Computed values

MACE-MPA-0 (machine-learned potential) predicts that monoclinic NaCdGaTe3 (Cm) (remark: without LO-TO splitting) has a top zone-centre optical mode of 195 cm⁻¹.
r2SCAN predicts that tetragonal Ti2Rh (I4/mmm) (-3% uniaxial strain along [001]) (remark: without LO-TO splitting) has a top zone-centre optical mode of 357 cm⁻¹.
PBEsol gives Ru2TaNbN4 (P3m1) (remark: without LO-TO splitting) a top zone-centre optical mode of 717 cm⁻¹.
PET-OMat-S+D3(BJ) (machine-learned potential) gives SnSi5C6 (P3m1) (remark: without LO-TO splitting) a top zone-centre optical mode of 941 cm⁻¹.
PBEsol predicts that tetragonal B3As2Sb (I-4m2) (+2.25% shear strain between [001] and [110]) (remark: without LO-TO splitting) has a top zone-centre optical mode of 689 cm⁻¹.
r²SCAN+D3(BJ) predicts that hexagonal MgPdO3 (P6322) (remark: without LO-TO splitting) has a top zone-centre optical mode of 622 cm⁻¹.
r2SCAN predicts that HfZrO4 (P4/nbm) (remark: has imaginary modes; without LO-TO splitting) has a top zone-centre optical mode of 720 cm⁻¹.
HSE06 predicts that orthorhombic In4N3Sb (Pmm2) (remark: without LO-TO splitting) has a top zone-centre optical mode of 567 cm⁻¹.
HSE06 predicts that LiCdIrH6 (F-43m) (remark: without LO-TO splitting) has a top zone-centre optical mode of 2178 cm⁻¹.
r2SCAN predicts that CsTi2(PO3F)2(PO4)F2 (P2/c) (remark: has imaginary modes; without LO-TO splitting) has a top zone-centre optical mode of 1252 cm⁻¹.
PBEsol predicts that rhombohedral Mg2AlBiO6 (R3) (remark: without LO-TO splitting) has a top zone-centre optical mode of 634 cm⁻¹.
r²SCAN+D3(BJ) gives triclinic C10H8ClP3 (P-1) (remark: without LO-TO splitting) a top zone-centre optical mode of 3208 cm⁻¹.